With r2SCAN, we obtain for tetragonal As4 Ca2 Pt1 Rh3 (No. 115) an E_hull of 98 meV atom⁻¹, an E_coh of 4.57 eV/atom, a density of states at the Fermi level of 0.56 per eV per atom, a bare Sommerfeld coefficient of 13.1 mJ/(mol K²), a calculated density of 8.06 g cm⁻³ and a formation energy with SOC of -0.800 eV/atom. Calculations on tetragonal Al4 La2 Pt3 Si1 (No. 115) with r2SCAN yield an E_hull of 74 meV atom⁻¹, an E_coh of 5.44 eV/atom, a density of states at the Fermi level of 0.54 per eV per atom, a bare Sommerfeld coefficient of 12.8 mJ/(mol K²), a calculated density of 8.51 g cm⁻³ and a formation energy with SOC of -1.042 eV/atom. Calculations on tetragonal Ca2 Pd2 Sr1 (No. 127) with r2SCAN yield an E_hull of 63 meV atom⁻¹, an E_coh of 3.36 eV/atom, a density of states at the Fermi level of 0.29 per eV per atom, a bare Sommerfeld coefficient of 3.35 mJ/(mol K²) and a calculated density of 4.73 g cm⁻³. With r2SCAN, we obtain for cubic Cu1 Se7 Y8 (No. 225) an E_hull of 4 meV atom⁻¹, an E_coh of 5.23 eV/atom, a density of states at the Fermi level of 0.55 per eV per atom, a bare Sommerfeld coefficient of 20.8 mJ/(mol K²) and a calculated density of 5.73 g cm⁻³. Calculations on orthorhombic Hf3 Ni1 Sb7 (No. 62) with r2SCAN yield an E_hull of 28 meV atom⁻¹, an E_coh of 4.20 eV/atom, a density of states at the Fermi level of 0.27 per eV per atom, a bare Sommerfeld coefficient of 6.9 mJ/(mol K²), a calculated density of 9.69 g cm⁻³ and a formation energy with SOC of -0.426 eV/atom. Calculations on rhombohedral Ba1 Cu2 Li2 P2 (No. 166) with r2SCAN yield an E_hull of 0.0 meV atom⁻¹, an E_coh of 3.58 eV/atom, a density of states at the Fermi level of 0.15 per eV per atom, a bare Sommerfeld coefficient of 2.52 mJ/(mol K²) and a calculated density of 4.64 g cm⁻³. Calculations on rhombohedral Ba4 Co1 O12 Os2 (No. 166) with r2SCAN+U yield an E_hull of 0.0 meV atom⁻¹, a density of states at the Fermi level of 0.28 per eV per atom, a bare Sommerfeld coefficient of 12.7 mJ/(mol K²), a calculated density of 7.54 g cm⁻³ and a formation energy with SOC of -2.213 eV/atom. Calculations on tetragonal Nb1 Ti2 (No. 139) with r2SCAN yield an E_hull of 65 meV atom⁻¹, an E_coh of 5.20 eV/atom, a density of states at the Fermi level of 1.17 per eV per atom, a bare Sommerfeld coefficient of 8.28 mJ/(mol K²) and a calculated density of 5.89 g cm⁻³. With r2SCAN, we obtain for triclinic Ag5 Pd4 Pt1 (No. 2) an E_hull of 18 meV atom⁻¹, an E_coh of 3.70 eV/atom, a density of states at the Fermi level of 0.50 per eV per atom, a bare Sommerfeld coefficient of 11.8 mJ/(mol K²), a calculated density of 12.03 g cm⁻³ and a formation energy with SOC of -0.056 eV/atom. Calculations on orthorhombic Ga1 Sc5 (No. 65) with r2SCAN yield an E_hull of 78 meV atom⁻¹, an E_coh of 4.02 eV/atom, a density of states at the Fermi level of 0.55 per eV per atom, a bare Sommerfeld coefficient of 7.74 mJ/(mol K²) and a calculated density of 3.62 g cm⁻³. With r2SCAN, we obtain for orthorhombic Cu1 La2 Pt1 (No. 26) an E_hull of 13 meV atom⁻¹, an E_coh of 5.08 eV/atom, a density of states at the Fermi level of 0.87 per eV per atom, a bare Sommerfeld coefficient of 8.24 mJ/(mol K²), a calculated density of 8.86 g cm⁻³ and a formation energy with SOC of -0.713 eV/atom. Calculations on tetragonal As2 Hg1 (No. 98) with r2SCAN+rVV10 yield an E_hull of 37 meV atom⁻¹, an E_coh of 2.25 eV/atom, a density of states at the Fermi level of 0.11 per eV per atom, a bare Sommerfeld coefficient of 0.78 mJ/(mol K²), a calculated density of 7.66 g cm⁻³ and a formation energy with SOC of 0.026 eV/atom.